First-principles data

ZrNb2Pt (No. 40); r2SCAN; volume of the unit cell: 290.1 Å³; number of atoms in the cell: 16
K2AgSb (No. 63); HSE06; cell volume V: 559.2 Å³; number of atoms in the cell: 16; volume per atom: 34.95 Å³
B19 VPt (Pmma); r2SCAN+SOC; cell volume V (4 atoms): 55.92 Å³
D022 NbPd3; PET-OMAD-S (machine-learned potential); volume of the conventional unit cell: 119.8 Å³; number of formula units Z: 2
YNbO2Se2 (P-4m2); PBE; cell volume (6 atoms): 115.5 Å³; volume per atom: 19.25 Å³
Nb2B (No. 63); r2SCAN; volume of the unit cell (12 atoms): 164.0 Å³
Ga4Y3N7 (No. 160); PBEsol; cell volume (hexagonal axes): 589.7 Å³; number of atoms in the cell: 42; volume per atom: 14.04 Å³
SrCaRu2O6 (No. 123); r2SCAN; cell volume V: 120.5 Å³; number of formula units Z: 1
rocksalt sodium fluoride (No. 225); PBE; cell volume V: 104.9 Å³; number of atoms in the cell: 8; volume per atom: 13.12 Å³
strontium peroxide (SrO2) (No. 139); LDA; conventional cell volume (6 atoms): 78.50 Å³
NaAgF4 (No. 140); r2SCAN; unit cell volume (Z = 4): 316.1 Å³
MgAgSe2O6 (No. 12); PBEsol; volume of the unit cell: 292.8 Å³; number of formula units Z: 2
ZrMoRu2P2 (No. 11); r2SCAN; conventional cell volume (12 atoms): 172.1 Å³
lutetium stannate (Lu2Sn2O7) (No. 227); HSEsol; conventional cell volume (Z = 8): 1068 Å³
GdAlO3 perovskite (Pnma); vdW-DF2; unit cell volume (20 atoms): 222.6 Å³
YScInN3 (Imm2); LDA; volume of the unit cell: 147.8 Å³; number of formula units Z: 2; volume per atom: 12.32 Å³
calcium phosphide (Ca3P2) (No. 164); r2SCAN; unit cell volume (5 atoms): 133.3 Å³; volume per atom: 26.66 Å³
MnVO4 (Pmc21); r2SCAN+rVV10; unit cell volume: 123.0 Å³; number of formula units Z: 2
Fe6Cu3PdMn2 (No. 123); PBEsol (remark: doubtful); unit-cell volume: 135.7 Å³; number of atoms in the cell: 12; volume per atom: 11.31 Å³
Zn5Ge (No. 155); PBE; unit cell volume (hexagonal axes, 18 atoms): 305.0 Å³
Au2Cu2In3Sn (No. 156); MACE-MPA-0 (machine-learned potential); unit cell volume (Z = 1): 170.7 Å³; volume per atom: 21.34 Å³
ordered Ga0.5Sc0.5N (No. 123); PBE; volume of the conventional unit cell: 43.09 Å³; number of atoms in the cell: 4
Zn2SiF8 (No. 12); HSE06; cell volume V (22 atoms): 243.4 Å³
NbVC2 (No. 123); MACE-MPA-0 (machine-learned potential); conventional cell volume (Z = 1): 41.13 Å³
rock-salt LiCl (Fm-3m); PET-OMat-S (machine-learned potential); unit-cell volume (8 atoms): 136.0 Å³
RbCdIrBr6 (No. 149); HISS; volume of the conventional unit cell: 313.2 Å³; number of atoms in the cell: 9
CoAu2Mo2Te5 (No. 11); r2SCAN+rVV10; unit-cell volume (Z = 8): 1845 Å³
PbCd3S4 (No. 8); PET-OMAD-S+D3(BJ) (machine-learned potential); volume of the unit cell: 792.9 Å³; number of atoms in the cell: 32
L10 FePd (P4/mmm); r2SCAN; unit-cell volume: 27.39 Å³; number of formula units Z: 1; volume per atom: 13.69 Å³
La4GeSi3 (No. 25); PET-MAD-S 1.6 (machine-learned potential); volume of the conventional unit cell: 206.5 Å³; number of formula units Z: 1
smithsonite (zinc carbonate); PET-OMATPES (a learned potential that was trained on r2SCAN), at its own relaxed structure and not DFT's; volume of the conventional unit cell (hexagonal axes): 280.5 Å³; number of formula units Z: 6
PaP3 (No. 194); r2SCAN; unit cell volume (8 atoms): 147.6 Å³